Calculated properties

Within r2SCAN, tetragonal YZr4N5 in No. 87 is found to have a unit cell volume (20 atoms) of 249.4 Å³. LaPd2SbAs in P4/nmm was studied in PET-OMat-S (machine-learned potential), where its cell volume V (10 atoms) equals 216.4 Å³ and its volume per atom equals 21.64 Å³. triclinic C6H3N2Br5 in No. 1 was studied in r2SCAN+D4, where its volume of the unit cell (16 atoms) equals 297.6 Å³ and its volume per atom equals 18.60 Å³. Within r2SCAN+rVV10, tetragonal Fr2InBr5 in No. 107 is found to have a unit cell volume of 659.4 Å³ and a number of atoms in the cell of 16. rhombohedral In3GaBi4 in No. 166 was studied in r2SCAN, where its conventional cell volume (hexagonal axes) equals 708.3 Å³, its number of formula units Z equals 3 and its volume per atom equals 29.51 Å³. MnGe in P6/mmm was studied in BEEF-vdW, where its unit-cell volume equals 92.05 Å³, its number of atoms in the cell equals 6 and its volume per atom equals 15.34 Å³. cubic AgCu in No. 221 was studied in PBEsol+SOC, where its volume of the conventional unit cell equals 28.06 Å³ and its number of atoms in the cell equals 2. tetragonal Ru3ZnGa2 in No. 123 was studied in PET-OMat-S (machine-learned potential), where its volume of the unit cell (6 atoms) equals 83.40 Å³ and its volume per atom equals 13.90 Å³. Within MS-B86bl, tetragonal Sc3RuLiAg in No. 139 is found to have a volume of the conventional unit cell of 460.3 Å³ and a number of atoms in the cell of 24. BaCa2SeO6 in R-3 was studied in HSE06, where its volume of the unit cell (hexagonal axes) equals 424.4 Å³, its number of formula units Z equals 3 and its volume per atom equals 14.15 Å³. Within rVV10, monoclinic BiIn2SbTe6 in No. 6 is found to have a unit cell volume of 339.0 Å³ and a number of formula units Z of 1. Within GFN1-xTB (tight binding), hexagonal diamond tin in No. 194 is found to have a volume of the conventional unit cell (4 atoms) of 138.1 Å³ and a volume per atom of 34.52 Å³. Within PET-OMat-S (machine-learned potential), tetragonal SrF2 (strontium fluoride) in No. 136 is found to have a cell volume (Z = 2) of 120.9 Å³. Within PBEsol, tetragonal W3Al4 in No. 139 is found to have a conventional cell volume (Z = 2) of 212.5 Å³. Within PBEsol, hexagonal TiCu in No. 187 is found to have a unit cell volume of 27.51 Å³, a number of atoms in the cell of 2 and a volume per atom of 13.75 Å³. Within r2SCAN+rVV10, Cs2K3TlBr6 in C2/m is found to have a volume of the conventional unit cell of 933.8 Å³ and a number of formula units Z of 2.